Calculations on KTlO in C2/m with PBEsol yield a unit-cell volume (Z = 4) of 274.0 Å³ and a volume per atom of 22.83 Å³.
Calculations on BaSrCuO2Br in R3m with PBE yield a unit-cell volume (hexagonal axes, Z = 3) of 457.7 Å³.
Calculations on Na₃Sn₂ClF₆ in R-3c with HSE06+D3 yield a unit-cell volume (hexagonal axes) of 1174 Å³, a number of formula units Z of 6 and a volume per atom of 16.31 Å³.
Calculations on SnSi3 in R-3m with GFN1-xTB (tight binding) yield a unit-cell volume (hexagonal axes) of 302.9 Å³, a number of formula units Z of 3 and a volume per atom of 25.25 Å³.